First-principles data

| Compound | Symmetry | Method | Result |
|---|---|---|---|
| CaZn3Fe8O16 | #5 | r2SCAN+U | stabilisation energy of non-collinear magnetic order with respect to the lowest-energy collinear order 0.0 meV per magnetic atom; energy lowering due to spin noncollinearity with the structure frozen 0.0 meV per magnetic atom; E(lowest coplanar or collinear) − E(noncoplanar) 0.0 meV per magnetic atom; energy lowering from the trial's own spin structure to the most stable one found, whether collinear or non-collinear 0.0 meV per magnetic atom; net moment per magnetic atom from an unconstrained noncollinear calculation 3.75 μ_B; magnetisation with non-collinear order allowed 1.13 T |
| MnHfO3 | #185 | r2SCAN+U | stabilisation energy of non-collinear magnetic order with respect to the lowest-energy collinear order 8.0 meV per magnetic atom; energy lowering due to spin noncollinearity with the structure frozen 8.3 meV per magnetic atom; E(lowest coplanar or collinear) − E(noncoplanar) 0.0 meV per magnetic atom; energy lowering from the trial's own spin structure to the most stable one found, whether collinear or non-collinear 8.0 meV per magnetic atom; angle between the closest noncollinear magnetic moments 120 degrees; net moment per magnetic atom from an unconstrained noncollinear calculation 0.00 μ_B |